Simulation summary

Within r²SCAN+rVV10 with HSE06 band edges, a vertical GaTe/ZrSe₃ heterostructure of monolayers (remark: this method failed a lab check: barrier for holes) is found to have a valence band lineup (ZrSe₃ measured from GaTe) of -0.091 eV. a vertical W₀.₇₅Mo₀.₂₅S₂/WTeS heterostructure of monolayers was studied in r²SCAN+rVV10 with HSE06 band edges (remark: this method failed a lab check: barrier for holes), where its valence band lineup (WTeS measured from W0.75Mo0.25S2) equals -0.049 eV. a vertical GeI₂/PtSSe heterostructure of monolayers was studied in r²SCAN+rVV10 with HSE06 band edges (remark: this method failed a lab check: barrier for holes), where its valence band lineup (PtSSe measured from GeI₂) equals 0.280 eV. Within r²SCAN+rVV10 with HSE06 band edges, a vertical MoSeTe/PtSeTe heterostructure of monolayers (remark: this method failed a lab check: barrier for holes) is found to have a valence band lineup (PtSeTe measured from MoSeTe) of 0.251 eV.